r²SCAN predicts that NaNp₂F₈ [P1̄] has a J_s of 0.53 T and a spin polarization P at the Fermi energy of 100 %.
r²SCAN gives FePd₂Te₂ [Ibam] a J_s of 0.30 T and a spin polarization P at the Fermi energy of -17 %.